Calculated properties

When NaMnSbO3 (P-1, triclinic) is calculated with r²SCAN+U, the unit-cell volume is 183.4 Å³, the number of formula units Z is 2 and the volume per atom is 15.28 Å³.